Simulation summary

According to HISS, Mn4Pd8MgGaBi2 (space group C2/m) (remark: another spin order may be lower) has a net moment of 19.08 μB/formula unit.

According to DFT (PBEsol), monoclinic iron(III) niobate (space group P2/c, #13) (remark: not the ground state) has a net moment of 5.00 μB/formula unit.

At the DFT (PBEsol) level, layered lithium chromium oxide (remark: not the ground state) shows a net moment of 3.0 μB/formula unit.

At the DFT (r2SCAN) level, rhombohedral lithium niobate (space group R3c, #161) shows a net moment of 0.00 μB/formula unit.

According to DFT (r2SCAN), AgYCa<sub>2</sub> (space group P4mm, #99) has a net moment of 0.63 μB/formula unit.

According to r2SCAN+U, Al<sub>3</sub>Co<sub>5</sub>O<sub>12</sub> (space group C2/m, #12) has a net moment of 0.00 μB/formula unit.

At the DFT (PBEsol) level, MnNiSb (space group I-4m2, #119) (remark: not the ground state) shows a net moment of 0.00 μB/formula unit.

According to DFT (PBEsol), Fe<sub>2</sub>Sb<sub>2</sub>PS (space group Pm, #6) (remark: another spin order may be lower) has a net moment of 1.08 μB/formula unit.

At the DFT (PBE) level, antiperovskite GaFe<sub>3</sub>C (remark: other calculations of this phase find no net moment) shows a net moment of 3.22 μB/formula unit.

At the DFT (r2SCAN) level, LaMoBO6 (space group P21/c) shows a net moment of 0.00 μB/formula unit.

According to DFT-LDA, RuRhAgCu (space group F-43m) has a net moment of 0.00 μB/formula unit.

According to DFT (r2SCAN), Fe<sub>2</sub>Ta<sub>3</sub>Si (space group Pm, #6) has a net moment of 0.04 μB/formula unit.

According to DFT (r2SCAN), PtRh<sub>5</sub>Ni<sub>2</sub> (space group I4/mmm, #139) has a net moment of 5.0 μB/formula unit.

According to hybrid DFT (HSE06), triuranium octoxide (space group P-31m, #162) (remark: another spin order may be lower) has a net moment of 2.00 μB/formula unit.

According to r2SCAN+D4, ScSbTe3 (space group R-3) has a net moment of 0.00 μB/formula unit.

According to r2SCANh, MnBaCs<sub>2</sub>Br<sub>6</sub> (space group P-3m1, #164) (remark: another spin order may be lower) has a net moment of 5.0 μB/formula unit.

At the DFT (r2SCAN) level, quaternary Heusler AlCoFeTi shows a net moment of 0.00 μB/formula unit.

At the DFT (r2SCAN) level, AlPtPd (space group Pnma, #62) shows a net moment of 0.00 μB/formula unit.

According to r2SCANh, TiBiNaO<sub>4</sub> (space group P2<sub>1</sub>/c, #14) has a net moment of 0.00 μB/formula unit.

At the DFT (r2SCAN) level, Cu5InO4 (space group C2/c) shows a net moment of 0.00 μB/formula unit.

At the r2SCAN+rVV10 level, SnRbCl<sub>2</sub>F (space group Cmcm, #63) shows a net moment of 0.00 μB/formula unit.

At the DFT (r2SCAN) level, Tl<sub>5</sub>Pd<sub>14</sub>CoBH<sub>4</sub> (space group P4/m, #83) shows a net moment of 0.00 μB/formula unit.

According to DFT (r2SCAN), Ni<sub>2</sub>Co<sub>4</sub>Ir (space group R3m, #160) (remark: another spin order may be lower) has a net moment of 9.4 μB/formula unit.

At the hybrid DFT (HSE06) level, Sb2SiO5 (space group Cmc21) shows a net moment of 0.00 μB/formula unit.